Calculated properties

MgRuB (Fddd) by r2SCAN meta-GGA → maximum ρλ over the transport axes 27.9 ×10⁻¹⁶ Ω m²
NbNi₂Ru (P4/mmm) by r2SCAN meta-GGA → volumetric mass density 10 g cm⁻³
La₅CoAu₂ (Pbam) by r2SCAN meta-GGA → absorptive part of the interband relative permittivity at 3 eV 9.7, absorptive part of the interband relative permittivity at 5 eV 6.5
Rb₂K₄O (P2₁/m), (0 0 1) surface plane by r2SCAN meta-GGA (remark: perhaps lowered by a distortion) → surface energy σ 0.1 J/m^2